First-principles data

r2SCAN+rVV10 run on 1L ZrSe₃/TiSe₂ finished: energy per unit area to separate the interface into unrelaxed slabs = 0.276 J/m2, interface distance d = 3.426 Å, work function Φ of the contact = 5.527 eV, shift of the vacuum level caused by the 2D overlayer = -0.174 eV
SG4 run on Yb₂O₂S (ytterbium oxysulfide) (No. 164), 3 GPa (remark: 4f levels left out) finished: harmonic mean of the directional hole effective masses = 0.875 mₑ
r²SCAN run on intermetallic MoNiGa (No. 74) finished: ħω_p (intraband, unscreened) = 3.54 eV, lowest bare plasma energy over all polarisations = 3.28 eV, lowest plasmon frequency = 19.83 eV, localised surface plasmon Q factor (−ε_1/ε_2) for 633 nm light = 0.01, solar absorptance α_s (opaque) = 39 %, T_lum (film thickness 10 nm) = 17 %
r²SCAN run on intermetallic La₂CuIn₃ (No. 25) finished: incompressibility = 59 GPa
r²SCAN run on HfZrO₄ (HZO) (No. 7), Ga substituting for Hf paired with La substituting for Zr, ordered alloy finished: association energy (Ga_Hf′ + La_Zr′ → (Ga_Hf-La_Zr)′′, energy cost of separating the pair) = 0.04 eV
r²SCAN run on Ca3Ag2Au (P4/mmm) finished: avg. Bader charge (Ca) = 1.35 e, avg. Bader charge (Ag) = -1.26 e, avg. Bader charge (Au) = -1.53 e
r2SCAN+rVV10 run on Tl₂AgTaS₄ (thallium silver tantalum sulfide) (No. 14) finished: Pugh's ratio B/G = 2.70, speed of sound (longitudinal) = 2.63 km/s, sound velocity v_T (shear mode) = 1.31 km/s, Debye-averaged speed of sound = 1.47 km/s, characteristic Debye temperature Θ = 148 K, minimum lattice contribution to the thermal conductivity = 0.33 W/m-K
HSE06 + SOC run on Ca₂MgO₃ (calcium magnesium oxide) (No. 164), mobile holes (h⁺) finished: Seebeck coefficient α for a doping density of 1e+18/cm³ at 300 K = 558 μV/K, Seebeck coefficient α for a doping density of 1e+19/cm³ at 300 K = 363 μV/K, Seebeck coefficient α for a doping density of 1e+20/cm³ at 300 K = 195 μV/K, Seebeck coefficient α for a doping density of 1e+21/cm³ at 300 K = 97 μV/K